LuGaSn2 [P4/nmm] was studied in HSE06, where its cell volume V equals 184.6 Å³ and its number of atoms in the cell equals 8.